Calculated properties

| Crystal | Space group | System | Functional | Remark | Result |
|---|---|---|---|---|---|
| BaCu3Rh4O12 | Im-3 | - | r2SCAN+U | - | volume 10.6 Å³/atom |
| cubic Pt₂Sc₂O₇ | No. 227 | - | r2SCAN | - | calculated band gap 2.18 eV |
| monoclinic zirconia | - | diffusion of interstitial Ar, net charge 0 | RPA+ on HSE06's orbitals | this method missed its lab check | migration barrier (within the (1 0 0) plane) 2.47 eV |
| tetragonal Ti₂NiAu | No. 99 | ε_biax = -1.2% in the (100) plane | HSEsol | - | calculated band gap 0.00 eV |